With r2SCAN+rVV10, we obtain for monoclinic CaHgCl$_{4}$ (P2/c) a total spin moment of 0.00 μB per formula unit.
Calculations on marcasite iron ditelluride (Pnnm) with HSE06 yield a total spin moment of 0.00 μB per formula unit.
Calculations on tetragonal RhCo$_{2}$ (P4/nmm) with HSE06 (remark: another spin order may be lower) yield a total spin moment of 4.84 μB per formula unit.
With HSE06, we obtain for trirutile Ta$_{2}$VO$_{6}$ a total spin moment of 0.00 μB per formula unit.
Calculations on rhombohedral TiNi$_{2}$Be (R-3m) with r2SCAN yield a total spin moment of 0.00 μB per formula unit.
With rev-vdW-DF2, we obtain for rhombohedral Tl$_{2}$SrTe$_{2}$ (R-3m) a total spin moment of 0.00 μB per formula unit.
With r2SCAN, we obtain for orthorhombic TaReSi (Ima2) a total spin moment of 0.00 μB per formula unit.
With r2SCAN, we obtain for rhombohedral LuGaO (R-3) a total spin moment of 0.00 μB per formula unit.
Calculations on triclinic RbCdGeAs$_{2}$ (P-1) with r2SCAN+rVV10 yield a total spin moment of 0.00 μB per formula unit.
Calculations on orthorhombic ThFe$_{2}$SiC (Cmcm) with PBEsol yield a total spin moment of 0.00 μB per formula unit.
With rVV10, we obtain for trigonal Sn$_{2}$VMo$_{2}$Te$_{10}$ (P-3m1) (remark: another spin order may be lower) a total spin moment of 1.20 μB per formula unit.
With r2SCAN, we obtain for tetragonal CsFeNbSe$_{4}$ (I-4) a total spin moment of 0.00 μB per formula unit.
Calculations on M'-type gadolinium tantalate with HSE06 (remark: the magnetic order is undecided) yield a total spin moment of 0.00 μB per formula unit.
Calculations on tetragonal La$_{12}$Al$_{7}$Si (I4/mcm) with r2SCAN yield a total spin moment of 0.68 μB per formula unit.
With r2SCAN+rVV10, we obtain for orthorhombic PmP$_{2}$O$_{6}$Br (Pbcm) (remark: 4f moments left out) a total spin moment of 0.00 μB per formula unit.
Calculations on tetragonal FePtMnNi$_{5}$ (P4/mmm) with r2SCAN (remark: another spin order may be lower) yield a total spin moment of 10.60 μB per formula unit.
With HSE06, we obtain for stannite-type CuZn$_{2}$InSe$_{4}$ a total spin moment of 0.00 μB per formula unit.
Calculations on orthorhombic WRh$_{2}$Co (Ama2) with optB88-vdW (remark: another spin order may be lower) yield a total spin moment of 0.56 μB per formula unit.
With r2SCAN+U, we obtain for Ca7Cu16PdO32 (P2) (remark: the magnetic order is undecided) a total spin moment of 1.22 μB per formula unit.
Calculations on monoclinic Ag$_{16}$BiMg$_{8}$Ga$_{7}$F$_{56}$ (C2/m) with r2SCAN yield a total spin moment of 0.00 μB per formula unit.
With revPBE, we obtain for L12 Pd$_{3}$Fe a total spin moment of 4.25 μB per formula unit.
Calculations on orthorhombic RuFeCd$_{2}$O$_{6}$ (Cmcm) with r2SCAN (remark: another spin order may be lower) yield a total spin moment of 5.94 μB per formula unit.
Calculations on tetragonal Fe$_{7}$Pt$_{9}$ (I4/mmm) with PBEsol (remark: not the ground state) yield a total spin moment of 3.64 μB per formula unit.
With r2SCAN, we obtain for monoclinic distrontium iridium tetroxide (Sr$_{2}$IrO$_{4}$) (P2/m) (remark: another spin order may be lower) a total spin moment of 1.00 μB per formula unit.